crystal  space group  case  functional  remark  result
In3Ga2P3As2  Imm2  -  GAM  -  average volume per atom 25.7 Å³ per atom
R-3m Ba2NF(10-14) on Fm-3m GeTe(110)  -  -  r²SCAN+rVV10 with HSE06 band edges  -  barrier height for holes going from Ba2NF to GeTe -1.17 eV; barrier height for electrons going from GeTe to Ba2NF 0.38 eV
PtIn2(110) (Fm-3m)/GaSb(110) (F-43m) interface  -  -  r²SCAN+rVV10  this method failed a lab check: work of separation  ideal work of separation (W_sep) 1.31 J/m2
rhombohedral Pt2KS3  R-3m, no. 166  p-type conduction  r²SCAN with spin–orbit coupling  The undoped crystal's own electrons and holes change the coefficient by 10 μV/K or more up to 10¹⁸ per cm³ at 900 K, and the second set's often at heavier doping and lower temperature too. Those values hang on the gap, and on giving electrons and holes the same relaxation time. r2SCAN usually makes a gap too narrow. HSE06 gives these bands a gap of 2.03 eV  maximum PF/τ at room temperature 15 ×10¹⁰ W/(m K² s); maximum PF/τ at 600 K 17 ×10¹⁰ W/(m K² s); maximum PF/τ at 900 K 19 ×10¹⁰ W/(m K² s)
MgCo2NiC  P4/mmm  -  r2SCAN  -  main component Vzz of the EFG tensor at Mg -0.39 ×10²¹ V/m²; η of the EFG at Mg 0.00; abs(CQ) for Mg 1.89 MHz; highest Mg NQR frequency 0.567 MHz; main component Vzz of the EFG tensor at Co -4.99 ×10²¹ V/m²; η of the EFG at Co 0.10
triclinic C3H7FeN2O2S  P-1, no. 2  -  r²SCAN+rVV10  -  n(Fe 3d) per atom summed over filled states 6.5; mean energy of the filled iron 3d states measured from the valence band edge -1.95 eV; n(C 2p) per atom summed over filled states 3.2; mean energy of the filled carbon 2p states measured from the valence band edge -4.89 eV; n(O 2p) per atom summed over filled states 3.9; mean energy of the filled oxygen 2p states measured from the valence band edge -6.18 eV
RuGa3  P42/mnm  (100) surface, ending in RuGa2 over RuGa2, from the bulk band edges  HSE06  -  surface ionization energy 4.60 eV
rhombohedral Te2Se  R3m, no. 160  n-type carriers  r²SCAN with spin–orbit coupling  The undoped crystal's own electrons and holes change the coefficient by 10 μV/K or more up to 10¹⁹ per cm³ at 600 K and up to 10²⁰ at 900 K, and the second set's often at heavier doping and lower temperature too. Those values hang on the gap, and on giving electrons and holes the same relaxation time. r2SCAN usually makes a gap too narrow. HSE06 gives these bands a gap of 0.41 eV  (PF/τ)_max (300 K, abs(S) ≥ 100 μV/K) 12 ×10¹⁰ W/(m K² s)